UPtP2 in P4/nmm; PBEsol (remark: another spin order may be lower); magnetic moment per formula unit: 0.63 μB
Mn-Ni-Co-Pt compound MnNi₃Co₃Pt in P4mm; PBEsol (remark: another spin order may be lower); net moment: 10.38 μB per formula unit
YSc(PO₄)₂ in I-4m2; r2SCAN; total magnetic moment: 0.00 μB per formula unit
Ni₂Pd₁₆B₃ (nickel palladium boride) in C2/m; r2SCAN (remark: the magnetic order is undecided); total magnetic moment: 0.00 μB/formula unit
RhBe3 in P63/mmc; r2SCAN; net moment: 0.00 μB/formula unit
Fe-Co-Zn compound Fe₂CoZn in P4mm; WC (remark: another spin order may be lower); net moment: 6.34 μB per formula unit
BaLa₂NiO₅ (barium lanthanum nickel oxide) in Immm; r2SCAN+U; magnetic moment: 0.00 μB per formula unit
Co-Cu-Ni compound Co₂CuNi in Cmmm; PBEsol (remark: another spin order may be lower); magnetic moment per formula unit: 3.80 μB
Sc-Zr-Ag compound Sc₃₁ZrAg₃₂ in Im-3m; PBEsol; magnetic moment: 0.00 μB per formula unit
alpha-titanium nitride iodide; rev-vdW-DF2; magnetic moment: 0.00 μB per formula unit
Ga₂AlN₃ (gallium aluminum nitride) in Cmc2₁; HSE06; total magnetic moment: 0.00 μB per formula unit
Ba-Ca-Bi compound BaCa₂Bi₂ in P-3m1; r2SCAN; net moment: 0.00 μB/formula unit
Fe₃Co₄Ni₂Si₃ (iron cobalt nickel silicide) in P-3m1; PBE (remark: another spin order may be lower); total spin moment: 13.41 μB per formula unit
Co-Pt-Fe compound Co₄PtFe in Pmm2; HSE06 (remark: another spin order may be lower); net moment: 11.29 μB/formula unit
Cs4ICl in R-3m; vdW-DF3-opt2; magnetic moment: 0.00 μB/formula unit
PbTaF₇ (lead tantalum fluoride) in P2₁/m; r2SCAN; net magnetic moment: 0.00 μB per formula unit